Computed values

r2SCAN+rVV10 gives an ultrathin sheet of Cl₂MnO₂Sn₂ (#12) (layer count 2) (remark: not the ground state) a cleavage energy of 0.30 J m⁻².

r2SCAN+D3(BJ)-ATM predicts that a sheet of WMo3ReS10 (Cm) (1 layer) has a cleavage energy of 0.32 J m⁻².

r2SCAN+D3(BJ)-ATM gives an ultrathin sheet of I₂S₂Zr (#12) (1 monolayer) a cleavage energy of 0.16 J m⁻².

r2SCAN+rVV10 predicts that an ultrathin sheet of HfO₆SiSn₂ (#146) (1 monolayer) has a cleavage energy of 0.26 J m⁻².

rVV10 gives an ultrathin sheet of MoS₂TaTe₂ (#6) (1 monolayer) a cleavage energy of 0.54 J m⁻².

r2SCAN+rVV10 predicts that an ultrathin sheet of rhombohedral Cl₃Cr (layer count 2) has a cleavage energy of 0.22 J m⁻².

r2SCAN+D3(BJ) predicts that a sheet of Mo5S3Se7 (Cm) (1 layer) has a cleavage energy of 0.45 J m⁻².

LDA predicts that an ultrathin sheet of CdI2-type Te₂Ti (layer count 3) has a cleavage energy of 0.35 J m⁻².